Computed values

When Ta2NbSe6H3 (Cm) is calculated with rVV10, the conventional cell volume is 419.1 Å³, the number of formula units Z is 2 and the volume per atom is 17.46 Å³.
When CrMoAl8 (C2/m, no. 12) is calculated with PET-OMat-S (machine-learned potential), the volume of the conventional unit cell is 300.6 Å³, the number of atoms in the cell is 20 and the volume per atom is 15.03 Å³.
We ran DFT (PBEsol) on SrHfSb (I4/mmm, no. 139) and found that its unit cell volume (Z = 4) is 339.0 Å³.
We ran r2SCAN, at 300 K with vibrations on filled skutterudite CeOs4P12 and found that its unit-cell volume is 533.5 Å³ and its number of atoms in the cell is 34.
When MgMn2B4 (Immm, no. 71) is calculated with DFT (r2SCAN), the unit cell volume is 124.5 Å³, the number of atoms in the cell is 14 and the volume per atom is 8.890 Å³.
We ran DFT (r2SCAN) on ε-Ti2N and found that its cell volume V (6 atoms) is 73.62 Å³.
When GeSiO4 (P63, no. 173) is calculated with rigid-ion Morse (force field) (remark: doubtful), the unit cell volume is 226.3 Å³ and the number of formula units Z is 2.
We ran DFT (r2SCAN) on BaCdSbH (P3m1, no. 156) and found that its cell volume V is 104.4 Å³ and its number of atoms in the cell is 4.
When HfNi2Cu (P4/mmm, no. 123) is calculated with MACE-MPA-0 (machine-learned potential), the cell volume V is 55.25 Å³, the number of atoms in the cell is 4 and the volume per atom is 13.81 Å³.
When Mg2SiO4 (P-3m1, no. 164) is calculated with PET-OMAD-S (machine-learned potential), the unit cell volume (14 atoms) is 146.8 Å³.
When L10 NbIr is calculated with DFT (r2SCAN), the volume of the unit cell (2 atoms) is 31.68 Å³.
We ran DFT (r2SCAN) on CaNi4B4 (P42/n, no. 86) and found that its unit cell volume (Z = 2) is 186.8 Å³.
We ran DFT (r2SCAN) on V5Si2As (I4/mcm, no. 140) and found that its unit cell volume (32 atoms) is 421.8 Å³.
When SnCu (P6/mmm, no. 191) is calculated with PET-OMat-S (machine-learned potential), the volume of the conventional unit cell is 118.2 Å³, the number of atoms in the cell is 6 and the volume per atom is 19.70 Å³.
We ran PET-OMat-S (machine-learned potential) on Hf3N4 (C2/m, no. 12) and found that its volume of the unit cell (14 atoms) is 185.2 Å³.
We ran SCAN on GaLuO3 (R3m, no. 160) and found that its unit cell volume (hexagonal axes) is 188.7 Å³ and its number of formula units Z is 3.
When WIr2Cu (I4/mmm, no. 139) is calculated with hybrid DFT (HSE06), the cell volume is 111.0 Å³ and the number of atoms in the cell is 8.
When body-centered cubic Ta is calculated with DFT (PBE), the unit cell volume is 36.36 Å³ and the number of atoms in the cell is 2.
We ran hybrid DFT (HSE06) on MgLa3S (Pmmm, no. 47) and found that its cell volume is 167.7 Å³ and its number of atoms in the cell is 5.
We ran hybrid DFT (HSE06) on FrK2AgAu2Sb2 (C2/m) and found that its conventional cell volume is 539.1 Å³ and its number of formula units Z is 2.
When La3Y3Bi3TeSe2 (Cm, no. 8) is calculated with DFT (r2SCAN), the volume of the conventional unit cell is 744.4 Å³ and the number of formula units Z is 2.
When HfTiSi4 (Amm2, no. 38) is calculated with DFT (LDA), the cell volume is 175.4 Å³ and the number of formula units Z is 2.
When RbPbI3 (Pnma, no. 62) is calculated with MACE-MPA-0 (machine-learned potential), the unit cell volume is 929.4 Å³, the number of formula units Z is 4 and the volume per atom is 46.47 Å³.
When In3Al (R-3m, no. 166) is calculated with DFT (r2SCAN), the volume of the unit cell (hexagonal axes) is 287.5 Å³ and the number of formula units Z is 3.